Calculated properties

europium triperchlorate [P6_3/m], 151Eu Mössbauer effect / r2SCAN / isomer shift against EuF3 (Eu): -1.6 mm/s
Eu2Ba2Sb2O [I4/mmm], 151Eu Mössbauer effect / r2SCAN+rVV10 / isomer shift against EuF3 (Eu): -9.2 mm/s / quadrupole coupling (Eu): -24.25 mm/s / field gradient Vzz (Eu): -19.3 ×10²¹ V/m² / field gradient's asymmetry (Eu): 0.06
Nb8EuO14 [Pbam], 151Eu Mössbauer effect / r2SCAN / isomer shift against EuF3 (Eu): -13.6 mm/s / quadrupole coupling (Eu): -14.63 mm/s / field gradient Vzz (Eu): -11.6 ×10²¹ V/m² / field gradient's asymmetry (Eu): 0.26
EuRhSi3 [I4mm], 151Eu Mössbauer spectrum / r2SCAN / isomer shift against EuF3 (Eu): -7.7 mm/s / quadrupole coupling (Eu): 4.85 mm/s / field gradient Vzz (Eu): 3.86 ×10²¹ V/m² / field gradient's asymmetry (Eu): 0.00